Simulation summary

PBEsol, for the best-conducting or the mean polarisation gives monoclinic Nb2Ta2Ti (C2/m) (wavelength: 633, thickness: 10) (remark: above a zero of ε1 at 2.20 eV that is too damped to count) a lowest plasmon energy ħω_p (highest-conductivity or averaged polarization) of 13.51 eV. DFT (r2SCAN) predicts that monoclinic Mo2V2W3 (C2/m) has a free-carrier plasma frequency of 6.45 eV, a root-mean-square Fermi velocity of 7.21 ×10⁵ m/s, a ρ·λ of 9.09 ×10⁻¹⁶ Ω m², a ħω_p,min of 6.15 eV, a largest principal value of ω_p of 6.69 eV and a ρλ product along the best axis of 8.63 ×10⁻¹⁶ Ω m². DFT (r2SCAN) predicts that orthorhombic Al3FeSi2 (Pbcn) has a resistivity ρ_a at T = 300 K of 120 micro-ohm cm, a resistivity ρ_b at T = 300 K of 120 micro-ohm cm and a ρ (I ∥ c) at 300 K of 42 micro-ohm cm. r2SCAN+U predicts that monoclinic MnO4V (Cm) has an average electron effective mass of 7.60 m_e. hybrid DFT (HSE06) gives triclinic Ca3Be2(HPO4)2(PO4)2·4H2O (P-1) a calculated bandgap energy of 7.3 eV. r2SCAN+rVV10 predicts that monoclinic GaPSbSr2 (P2_1/m) has an elastic stiffness C44 of 18.8 GPa, an elastic stiffness C55 of 14.5 GPa, an elastic stiffness C66 of 19.1 GPa, an elastic stiffness C15 of 5.3 GPa, an elastic stiffness C25 of 0.3 GPa and an elastic stiffness C35 of -0.9 GPa. r2SCAN+rVV10 predicts that orthorhombic Au2BaSe4Sn (I222) (remark: without LO-TO splitting) has a maximum zone-center phonon frequency (no LO-TO splitting) of 233 cm-1. DFT (r2SCAN) gives trigonal NORe3 (P-3m1) an average volume per atom of 12 Å³ per atom. DFT (r2SCAN) predicts that orthorhombic DyGe2Rh (Immm) has an E_f of -0.9 eV atom⁻¹. DFT (r2SCAN) predicts that tetragonal Fe6GaSi (P4/mmm) has a Ga-site V_zz of -1.45 ×10²¹ V/m², a quadrupole asymmetry parameter for gallium of 0.00, a size of the Ga NMR quadrupolar coupling C_Q of 6.00 MHz, a highest ν_NQR(Ga) of 3.00 MHz, a Si-site V_zz of -0.24 ×10²¹ V/m² and a quadrupole asymmetry parameter for silicon of 0.00. DFT (r2SCAN) gives BaPtP2 (P2/m) a DOS at the Fermi level of 0.091 per eV per atom. DFT-LDA gives neutral interstitial Se in monoclinic S4SeTeZn6 (Cm) (36-atom cell, from the pure elements) (remark: doubtful: it includes the strain energy of another functional's geometry) a defect formation enthalpy ΔH_f of 1.7 eV.